Crystal & Space group & System & Functional & Remark & Result & experimental value \\
\hline
Fe–Nb–Si–B glass (72 at.% Fe, 11 at.% Nb, 9 at.% Si and 8 at.% B) & - & - & r2SCAN meta-GGA & a learned potential made the glass & vibrational entropy (300 K) 3.28 k_B per atom; E$_{ZPE}$ 43.0 meV atom⁻¹ & - \\
tetragonal GeO$_2$ & I-42d & - & r2SCAN meta-GGA & - & isochoric heat capacity C$_V$ at T = 50 K 9.9 J/(mol K); isochoric heat capacity C$_V$ at T = 100 K 23.1 J/(mol K); isochoric heat capacity C$_V$ at T = 200 K 41.1 J/(mol K); isochoric heat capacity C$_V$ at T = 298 K 52.2 J/(mol K); isochoric heat capacity C$_V$ at T = 600 K 66.6 J/(mol K); isochoric heat capacity C$_V$ at T = 1000 K 71.4 J/(mol K) & GeO2 (phase not stated): heat capacity 12.45 cal/(mol K) (298 K) \\
tetragonal OsPdSc$_2$ & P4/mmm & on the lattice of Sc2OsNi & PBEsol+DMFT & - & Sommerfeld constant 2.380 mJ/(mol K²) & - \\
monoclinic GeLa$_8$Zn$_2$ & C2/m & - & r2SCAN meta-GGA & - & energy above the convex hull 63 meV atom⁻¹; E$_{coh}$ 3.76 eV/atom; DOS at the Fermi level 0.98 per eV per atom; γ$_{band}$ 25.4 mJ/(mol K²); crystallographic density D$_x$ 6.42 g/cc & - \\
hexagonal PdRh$_2$Zn$_3$Zr$_3$ & P-62m & - & r2SCAN meta-GGA & - & energy above the convex hull 8 meV atom⁻¹; E$_{coh}$ 4.73 eV/atom; DOS at the Fermi level 0.63 per eV per atom; γ$_{band}$ 13.32 mJ/(mol K²); crystallographic density D$_x$ 8.54 g/cc & - \\
orthorhombic Au$_{14}$GaPd & Amm2 & - & r2SCAN meta-GGA & - & energy above the convex hull 35 meV atom⁻¹; E$_{coh}$ 3.48 eV/atom; DOS at the Fermi level 0.31 per eV per atom; γ$_{band}$ 11.5 mJ/(mol K²); crystallographic density D$_x$ 17.65 g/cc; energy of formation including the spin-orbit interaction -0.049 eV/atom & - \\
orthorhombic NiSeSn & Pca2$_1$ & - & r2SCAN meta-GGA & - & energy above the convex hull 15 meV atom⁻¹; E$_{coh}$ 3.83 eV/atom; DOS at the Fermi level 0.12 per eV per atom; γ$_{band}$ 0.87 mJ/(mol K²); crystallographic density D$_x$ 7.65 g/cc; energy of formation including the spin-orbit interaction -0.346 eV/atom & - \\
monoclinic La$_2$Nb$_3$Si$_4$ & P2$_1$/c & - & r2SCAN meta-GGA & - & energy above the convex hull 61 meV atom⁻¹; E$_{coh}$ 5.80 eV/atom; DOS at the Fermi level 0.53 per eV per atom; γ$_{band}$ 11.34 mJ/(mol K²); crystallographic density D$_x$ 6.31 g/cc & - \\